Calculated properties

formula  space group  case  theory  highest power factor over relaxation time (300 K) [×10¹⁰ W/(m K² s)]  highest power factor over relaxation time (600 K) [×10¹⁰ W/(m K² s)]  highest power factor over relaxation time (900 K) [×10¹⁰ W/(m K² s)]
2H-CuAlO2  P63/mmc  holes  r²SCAN with spin–orbit coupling  64  91  100